Computed values

Calculations on Mn2SrAs2 [P-3m1] with MS0 (remark: not the ground state; doubtful: it relaxed to a cell whose proportions differ from the given one's by over 8%) yield a total spin moment per formula unit of 9.86 μB.